{"compound": "infinite-layer CuSrO₂", "method": "HSE06", "total magnetic moment per formula unit [μB]": 0.00}
{"compound": "MnCo4", "space_group": "I4/m", "method": "BEEF-vdW", "remark": "another spin order may be lower", "total spin moment per formula unit [μB]": 9.68}
{"compound": "tetragonal OsK₃S₄", "space_group": "I4/mmm", "method": "TASK", "remark": "another spin order may be lower", "magnetic moment [μB per formula unit]": 1.02}
{"compound": "rhombohedral SrTiB₂O₆", "space_group": "R3̄", "method": "r²SCAN", "total spin moment [μB/formula unit]": 0.00}
{"compound": "monoclinic Ti₂Zn₂O₅", "space_group": "P2/m", "method": "r2SCAN+U", "remark": "the magnetic order is undecided", "total spin moment per formula unit [μB]": 1.29}
{"compound": "hexagonal Al₂WTi₂C₄", "space_group": "P6̄m2", "method": "r²SCAN", "total magnetic moment [μB per formula unit]": 0.00}
{"compound": "Li8BaAu", "space_group": "Pmmm", "method": "r2SCAN+rVV10", "magnetic moment [μB per formula unit]": 0.00}
{"compound": "FeCrO3", "space_group": "R-3", "method": "r2SCAN+U", "magnetic moment per formula unit [μB]": 2.0}